DFT results

Q: What does r2SCAN give for the (001) surface of Ca3AlN3 (space group #14) (outermost layer Ca, subsurface N)?
A: The energy of the lowest unoccupied surface state below the CBM is 1.80 eV and the half the trace of the surface stress tensor (tensile positive) is 2.0 N/m.

Task: estimate the r2SCAN result for the (0001) surface of 1:2 ordered perovskite Ba3MgNb2O9 (outermost layer a half-occupied layer of Mg, subsurface BaO3).
Answer: energy of the lowest unoccupied surface state below the CBM 0.22 eV and half the trace of the surface stress tensor (tensile positive) -1.5 N/m

Task: estimate the r2SCAN result for the (100) surface of NaPTeO5 (space group #2) (outermost layer TeO2, subsurface O).
Answer: energy of the lowest unoccupied surface state below the CBM 0.19 eV and half the trace of the surface stress tensor (tensile positive) 0.1 N/m

Q: What does r2SCAN+rVV10 give for the (10-2) surface of monoclinic MnSb2S4 (outermost layer S, subsurface S, S and Sb)?
A: The energy of the lowest unoccupied surface state below the CBM is 0.56 eV and the half the trace of the surface stress tensor (tensile positive) is 0.6 N/m.

Q: What does r2SCAN give for the (110) surface of B2O3-II (outermost layer BO, subsurface O)?
A: The energy of the lowest unoccupied surface state below the CBM is 1.90 eV and the half the trace of the surface stress tensor (tensile positive) is -1.4 N/m.